## Pm-3m HoRh(111) on C2/m Sc2Si2O7(010)
r2SCAN+rVV10 results
remark: this method failed a lab check: work of separation
interfacial work of separation: 2.02 J/m^2

## MgNa$_2$SiSe$_4$ [I-42m]
DFT (PBEsol) results
remark: without LO-TO splitting
ω$_{max}$(Γ): 409 cm^-1

## MgCa$_2$Sr$_8$ [C2/m]
DFT (r2SCAN) results
number of interstitial electrons per formula unit: 0.66

## Al$_2$Ag$_2$TeS$_3$ [C2]
DFT (r2SCAN) results
V$_{zz}$(Te): 16.1 ×10²¹ V/m²
Te quadrupolar asymmetry parameter η$_Q$: 0.98